Simulation summary

r2SCAN+rVV10 run on amorphous Sb10Ge7Se83 (remark: a learned potential made the glass; its conductivities tend to be high) finished: Cahill-Pohl minimum thermal conductivity at 300 K = 0.24 W/(m K), Cahill-Pohl minimum thermal conductivity at high temperature = 0.24 W/(m K), longitudinal speed of sound = 2.08 km/s, transverse speed of sound = 1.09 km/s